First-principles data

| formula | symmetry | method | result |
|---|---|---|---|
| Y4AuSe2S | P2/m, No. 10 | r2SCAN | energy above hull 30 meV/atom; cohesive energy 5.29 eV/atom; states at Fermi level 0.54 per eV per atom; unenhanced Sommerfeld coefficient 10.16 mJ/(mol K²); density 6.42 g/cm³; formation energy with spin-orbit coupling -1.823 eV/atom |
| zirconium digermanide (ZrGe2) | Cmcm, No. 63 | r2SCAN | specific heat at 300 K 0.305 J/(g K); electrons part of heat capacity 0.6 J/(mol K) |